Calculated properties

PBE+U gives NaMn3Fe2O8 (space group R3m) a unit cell volume (hexagonal axes) of 483.4 Å³ and a number of formula units Z of 3.
SevenNet-0 (machine-learned potential) gives O8TaTi2Zr (space group Cmm2, orthorhombic) a unit cell volume of 282.3 Å³ and a number of formula units Z of 2.
PET-OMAD-S (machine-learned potential) gives Al2As3GaInSb (space group Cm, monoclinic) a unit cell volume of 409.5 Å³ and a number of formula units Z of 2.
HSEsol predicts that AgF13Hg2Si2 (space group P-1, triclinic) has a unit cell volume (Z = 1) of 273.8 Å³.
r2SCAN meta-GGA gives Mn2GaSn (space group I4mm) a unit cell volume of 143.3 Å³ and a number of atoms in the cell of 8.
r2SCAN meta-GGA predicts that Na3Ca2TeO6 (space group C2/m) has a unit cell volume of 318.7 Å³ and a number of atoms in the cell of 24.
DFT (PBEsol) gives C3CaLi3Mg2P3 (space group P-3m1, trigonal) a unit cell volume of 390.5 Å³, a number of formula units Z of 2 and a volume per atom of 16.27 Å³.
HSE06 hybrid DFT gives TlInThF6 (space group P-6) a unit cell volume (Z = 1) of 161.0 Å³.
optB86b-vdW predicts that MgNRh (space group P4/mmm, tetragonal) has a unit cell volume (3 atoms) of 36.69 Å³.
r2SCAN meta-GGA gives CoO3Pt (space group R-3, rhombohedral) a unit cell volume (hexagonal axes, Z = 6) of 320.4 Å³.
DFT (PBEsol) predicts that GePdY2 (space group P21/m, monoclinic) has a unit cell volume (Z = 2) of 177.9 Å³.
HSE06 hybrid DFT predicts that Fe3P2Ti2 (space group R3m, rhombohedral) has a unit cell volume (hexagonal axes) of 244.9 Å³ and a number of formula units Z of 3.
r2SCAN+U predicts that WMoO4 (space group Cmmm) has a unit cell volume of 141.4 Å³ and a number of atoms in the cell of 12.
SevenNet-0 (machine-learned potential) gives AlTaO4 (space group C2/c) a unit cell volume of 231.3 Å³ and a number of atoms in the cell of 24.
r2SCAN meta-GGA predicts that Ru2Si2Zr (space group I4/mmm, tetragonal) has a unit cell volume (10 atoms) of 155.1 Å³ and a volume per atom of 15.51 Å³.
SevenNet-l3i5 (machine-learned potential) predicts that F6Rb3Sb (space group R3, rhombohedral) has a unit cell volume (hexagonal axes, Z = 3) of 661.1 Å³.
SCAN+rVV10 gives IrRh2Zn (space group I-4m2) a unit cell volume (8 atoms) of 106.8 Å³.
r2SCAN meta-GGA gives AgBi2Tl2 (space group Amm2, orthorhombic) a unit cell volume of 290.9 Å³ and a number of formula units Z of 2.
r2SCAN+rVV10 predicts that C12H13CdCl2N5 (space group P-1, triclinic) has a unit cell volume of 691.0 Å³ and a number of formula units Z of 2.
DFT (PBEsol) gives Ru2TiW (space group P4/mmm, tetragonal) a unit cell volume of 57.29 Å³ and a number of formula units Z of 1.
MS2 predicts that Cr3Si-type Nb3Sb has a unit cell volume of 145.5 Å³, a number of atoms in the cell of 8 and a volume per atom of 18.19 Å³.
r2SCAN meta-GGA predicts that Pt2RhSb (space group P4/mmm, tetragonal) has a unit cell volume (Z = 1) of 64.24 Å³ and a volume per atom of 16.06 Å³.
DFT (PBEsol) gives spinel zinc indate (space group Fd-3m, cubic) a unit cell volume (56 atoms) of 713.0 Å³ and a volume per atom of 12.73 Å³.
DFT (PBEsol) gives BaSe3Y2 (space group P-3m1, trigonal) a unit cell volume (6 atoms) of 156.8 Å³.